DFT results

IrScSi3 (space group I4mm)
functional: RPA@r2SCAN
remark: doubtful: it includes the strain energy of another functional's geometry
heat of formation: -0.54 eV/atom

GaV2O4 (space group I41md)
functional: r2SCAN+U
mass density: 5.33 g cm⁻³
signed distance to the hull of all other phases (positive above): -48 meV per atom